{"formula": "TiTaBi", "sg": "P4/nmm", "xc": "r²SCAN+rVV10", "unscreened free-electron (Drude) plasma energy [eV]": 4.67, "lowest bare plasma energy over all polarisations [eV]": 1.25, "energy of the lowest-lying plasmon [eV]": 18.40, "solar absorptance at zero transmittance [%]": 43, "luminous transmittance of a 10 nm thick film [%]": 32, "bandwidth of hyperbolic dispersion [eV]": 0.17}
{"formula": "RbZnUTe3", "sg": "P21/m", "xc": "r²SCAN+rVV10", "Rb-site V_zz [×10²¹ V/m²]": -1.54, "quadrupole asymmetry parameter for rubidium": 0.89, "Rb quadrupolar coupling constant C_Q (absolute value) [MHz]": 4.97, "highest-frequency Rb NQR line [MHz]": 2.80, "Zn-site V_zz [×10²¹ V/m²]": -1.86, "quadrupole asymmetry parameter for zinc": 0.06}
{"formula": "(11-22)-oriented AlPtHf surface", "sg": "P-62c, no. 190", "case": "Pt-terminated, with HfPt beneath", "xc": "r2SCAN", "work function Φ [eV]": 4.2}
{"formula": "InBaGeH", "sg": "P3m1, no. 156", "case": "lattice fixed to that of SrInGeH", "xc": "vdW-DF3-opt2", "theoretical band gap E_g [eV]": 0.6}